Simulation summary

With r2SCAN with HSE06 band edges, we obtain for Eu on Y's site in Y2Mo3O12 [P-421m] (in the growth that favours it most) a defect formation energy E^f for a mid-gap Fermi level of 0.06 eV.
Calculations on K_In in zinc-blende InP (in the growth that favours it most) with r2SCAN+rVV10 with HSE06 band edges (remark: further charges may be stable) yield a defect formation energy E^f for a mid-gap Fermi level of 3.47 eV.
Calculations on F_O in Zr₂La₂O₇ pyrochlore (site 48f at 0.42 0.12 0.12, in the growth that favours it most) with r2SCAN with HSE06 band edges yield a defect formation energy E^f for a mid-gap Fermi level of -1.34 eV.
With r2SCAN with HSE06 band edges, we obtain for Zr_Y in rhombohedral YOF (in the growth that favours it most) a defect formation energy E^f for a mid-gap Fermi level of -0.80 eV.
Calculations on P on S's site in r-BS [R-3m] (in the growth that favours it most) with r2SCAN+rVV10 with HSE06 band edges yield a defect formation energy E^f for a mid-gap Fermi level of 0.82 eV.
Calculations on v_Se in orthorhombic Cd₄TeSe₃ [Pmm2, orthorhombic] (site 2g at 0 0.26 0.78, in the growth that favours it most) with r2SCAN+rVV10 with HSE06 band edges (remark: further charges may be stable) yield a defect formation energy E^f for a mid-gap Fermi level of 1.35 eV.
Calculations on v_O in rhombohedral WSrBa₂O₆ [R3̄, rhombohedral] (in the growth that favours it most) with r2SCAN with HSE06 band edges (remark: further charges may be stable) yield a defect formation energy E^f for a mid-gap Fermi level of -1.68 eV.
Calculations on Br_S in tetragonal AcSF [P4/nmm, tetragonal] (in the growth that favours it most) with r2SCAN with HSE06 band edges (remark: Its formation energy is below zero at every Fermi level, so either the crystal takes up this defect in bulk, or a competing phase that would limit it isn't listed) yield a defect formation energy E^f for a mid-gap Fermi level of -1.58 eV.
With r2SCAN+rVV10 with HSE06 band edges, we obtain for a K atom occupying a Rb lattice site in B1 rubidium hydride (in equilibrium with the host's decomposition products) (remark: further charges may be stable) a defect formation energy E^f for a mid-gap Fermi level of 0.02 eV.
With r2SCAN with HSE06 band edges, we obtain for Sn_Sb in half-Heusler CoHfSb (in the growth that favours it most) a defect formation energy E^f for a mid-gap Fermi level of -0.29 eV.
Calculations on Tm_Li in monoclinic Li₄SeO₅ [C2/c, monoclinic] (site 8f at 0.11 0.17 0.44, in the growth that favours it most) with r2SCAN with HSE06 band edges (remark: further charges may be stable) yield a defect formation energy E^f for a mid-gap Fermi level of 3.60 eV.
Calculations on F on O's site in Y3O4Br [Cmcm] (site 4c at 0 0.57 0.25, in the growth that favours it most) with r2SCAN with HSE06 band edges (remark: further charges may be stable) yield a defect formation energy E^f for a mid-gap Fermi level of -1.54 eV.